DFT results

## NaLiRaSnSe$_4$ [I$\bar{4}$]
r2SCAN meta-GGA results
median optical transition energy: 5.733 eV

## yttrium tantalum niobium oxide (Y$_2$TaNbO$_8$) [I$\bar{4}$], 1:1 superlattice
HSE06 hybrid DFT results
median optical transition energy: 10.17 eV

## zinc blende BP
DD-PBE0 results
median optical transition energy: 6.870 eV

## CaMoO4 [P4/nbm]
DFT (PBEsol) results
median optical transition energy: 7.033 eV